Calculated properties

crystal  space group  functional  result
Fe-Ir compound FeIr3  Pm-3m, #221  r²SCAN  states at Fermi level with spin-orbit coupling 0.93 per eV per atom; cohesive energy with spin-orbit coupling 6.03 eV/atom
NpMgPd6  P4/mmm  r²SCAN  states at Fermi level with spin-orbit coupling 0.43 per eV per atom
V-Co-Pt compound VCo2Pt3  Cmmm, #65  r²SCAN  states at Fermi level with spin-orbit coupling 0.66 per eV per atom; cohesive energy with spin-orbit coupling 5.20 eV/atom
Ba-Pt-Ag-Sn compound Ba2Pt4AgSn3  P-4m2, #115  r²SCAN  states at Fermi level with spin-orbit coupling 0.51 per eV per atom
inverse perovskite SnLa3N  -  r2SCAN+rVV10  states at Fermi level with spin-orbit coupling 0.62 per eV per atom
La-Ir-In compound La3IrIn  P2_1/m, #11  r²SCAN  states at Fermi level with spin-orbit coupling 0.80 per eV per atom
K3Na4Hg4  Immm  r²SCAN  states at Fermi level with spin-orbit coupling 0.41 per eV per atom
Sr3Pd2Sn7  Cmmm  r²SCAN  states at Fermi level with spin-orbit coupling 0.44 per eV per atom
Ti-Ir-Zn compound Ti5IrZn4  P4/mmm, #123  r²SCAN  states at Fermi level with spin-orbit coupling 0.58 per eV per atom; cohesive energy with spin-orbit coupling 3.92 eV/atom
Zr-Pt-Cu compound ZrPtCu  I4mm, #107  r²SCAN  states at Fermi level with spin-orbit coupling 0.38 per eV per atom; cohesive energy with spin-orbit coupling 5.61 eV/atom
Rh7Pt5  C2/m  r²SCAN  states at Fermi level with spin-orbit coupling 1.48 per eV per atom; cohesive energy with spin-orbit coupling 5.24 eV/atom
Ta-V-Mn compound Ta6VMn5  Cmmm, #65  r²SCAN  states at Fermi level with spin-orbit coupling 0.41 per eV per atom; cohesive energy with spin-orbit coupling 5.59 eV/atom